{"formula": "monoclinic Nb2Se", "sg": "C2/m, No. 12", "xc": "r²SCAN+rVV10", "unit cell volume (24 atoms) [Å³]": 445.4}
{"formula": "cubic TaIrTiAl", "sg": "F-43m, No. 216", "xc": "MS2", "remark": "not the ground state", "cell volume V (16 atoms) [Å³]": 247.9, "volume per atom [Å³]": 15.50}